formula; space group; functional; result
trigonal SnSe2(0001) grown on hexagonal ScAl3C3(0001); -; r2SCAN+rVV10; "interfacial work of separation 1.41 J m⁻²; shortest film–substrate distance 2.80 Å"
CaLaSbTe; R3m; r2SCAN+rVV10; "K/μ 1.64; compressional wave velocity 3.98 km s⁻¹; sound velocity vT (shear mode) 2.31 km s⁻¹; mean acoustic wave velocity 2.56 km s⁻¹; Debye temperature TD 236 K; lower limit of lattice thermal conductivity 0.46 W/(m K)"
C2/m Ga2O3(100) on P-4m2 InGaAs2(001) [zincblende (100)]; -; r2SCAN+rVV10 with HSE06 band edges; "VBM of the film relative to the substrate -3.60 eV; CBM of the film relative to the substrate 0.00517 eV"
HfPt4Zn2Ga; P4/mmm; r²SCAN; average interband ε₂ between 800 and 2500 nm 21